First-principles data

r2SCAN predicts that CaNi₂As₂ (P4/nmm, #129) has a ρλ product along the least favorable axis of 22.3 ×10⁻¹⁶ Ω m². r2SCAN+rVV10 predicts that Hg₃ZrS₂Cl₆ (P3̄m1, #164) has a main component Vzz of the EFG tensor at Zr of 0.59 ×10²¹ V/m², an EFG asymmetry parameter η at the Zr site of 0.00, a magnitude of e²qQ/h at the Zr site of 2.50 MHz, a highest ν_NQR(Zr) of 0.749 MHz, a main component Vzz of the EFG tensor at S of -7.81 ×10²¹ V/m² and an EFG asymmetry parameter η at the S site of 0.00. r2SCAN predicts that MgRhGa (P6̄2m, #189) has a volume-normalized absorption cross section of a small nanosphere in water (400–700 nm) of 20 μm²/μm³ and a volume-normalized absorption cross section of a small nanosphere in water (700–1350 nm) of 4.1 μm²/μm³. r2SCAN predicts that LaCoAl₄ (Cmcm, #63) has a D(EF) of 0.37 per eV per atom. r2SCAN gives Ba₂Ca(BO₃)₂ (R3̄m, #166) (at 300 K) a phonon thermal conductivity along the a axis of 1.3 W m-1 K-1, a κL along b of 1.3 W m-1 K-1 and a phonon thermal conductivity parallel to c of 0.97 W m-1 K-1. r2SCAN+U+rVV10 gives TlFeBr4 (Pnna) a 6s-projected electron count per Tl site in the occupied bands of 2.0, a Tl 6s-band center vs. VBM (occupied states) of -3.05 eV, a 6p-projected electron count per Tl site in the occupied bands of 0.8, a 3d-projected electron count per Fe site in the occupied bands of 5.9, a Fe 3d-band center vs. VBM (occupied states) of -5.53 eV and a 4p-projected electron count per Br site in the occupied bands of 5.4. r2SCAN predicts that Sc₂Cu₂Zn (Immm, #71) has a mean Bader atomic volume of scandium of 12.1 Å3, a mean Bader atomic volume of copper of 19.7 Å3 and a mean Bader atomic volume of zinc of 19.6 Å3. HSE06 gives MgZnGa (P6₃/mmc, #194) a calculated VBM–CBM gap of 0.00 eV. r2SCAN+rVV10 with HSE06 band edges predicts that TbHg (100) deposited on SnO (001) (remark: this method failed a lab check: a barrier's change between two metals on one substrate; 4f levels left out) has an electron injection barrier of -0.12 eV and a hole injection barrier of 0.37 eV. r2SCAN+rVV10 predicts that CH3NH3SnI3 (Pm) has a main component Vzz of the EFG tensor at N of 1.15 ×10²¹ V/m², an EFG asymmetry parameter η at the N site of 0.42, a magnitude of e²qQ/h at the N site of 0.569 MHz, a highest ν_NQR(N) of 0.486 MHz, a main component Vzz of the EFG tensor at Sn of -3.09 ×10²¹ V/m² and an EFG asymmetry parameter η at the Sn site of 0.54. r2SCAN predicts that CaBiVO5 (P-1) has a 2p-projected electron count per O site in the occupied bands of 5.0 and an O 2p-band center vs. VBM (occupied states) of -2.37 eV. r2SCAN+rVV10 gives C₉H₁₀ClNO₂ (P1̄, #2) a mean Bader atomic volume of carbon of 9.8 Å3, a mean Bader atomic volume of hydrogen of 4.5 Å3, a mean Bader atomic volume of oxygen of 18.5 Å3, a mean Bader atomic volume of nitrogen of 13.2 Å3 and a mean Bader atomic volume of chlorine of 33.1 Å3. LDA gives TiCo₂NiSi₂ (Pmn2₁, #31) a DOS within ~0.4 eV of EF of 0.781 states/eV per atom. r2SCAN gives Ti₆O (P3̄1c, #163) a superconducting Tc (mu* = 0.10) of 1.7 K and a superconducting Tc (mu* = 0.16) of 0.43 K. r2SCAN predicts that Na₆WP₄ (P6₃mc, #186) has a longitudinal piezoelectric e constant maximised over direction of 0.42 C/m2, a highest longitudinal piezoelectric charge constant d of 11.9 pC/N, a maximum piezoelectric strain constant in shear of 12.7 pC/N, a hydrostatic d coefficient magnitude of 3.4 pC/N, a longitudinal g_max of 119 mV m/N and a square of the maximum thickness-mode electromechanical coupling factor of 3.7 %. HSE06 gives N on the O site in ZnMoTeO₆ (P2₁2₁2, #18) (site 4c at 0.24 0.18 0.21) (remark: further charges may be stable) a trap level Et − Ev (3+/2+) of 1.21 eV, a trap depth Ec − Et (3+/2+) of 2.92 eV, a trap level Et − Ev (2+/−) of 1.39 eV and a trap depth Ec − Et (2+/−) of 2.74 eV.